At the r2SCAN+rVV10 level, Hg3BeTe4 (space group P-43m) shows a vibrational free energy (50 K) of 21 meV/atom, a vibrational free energy (100 K) of 11 meV/atom, a vibrational free energy (200 K) of -21 meV/atom, a vibrational free energy (298 K) of -64 meV/atom, a vibrational free energy (600 K) of -241 meV/atom and a vibrational free energy (1000 K) of -535 meV/atom.